Formula	Symmetry	Theory	Total magnetic moment per formula unit [μB]
LiMn2SbN	P4/mmm	DFT-r2SCAN	0.00
tetragonal Ti2Zn2Al	I4/mmm	DFT-r2SCAN	0.00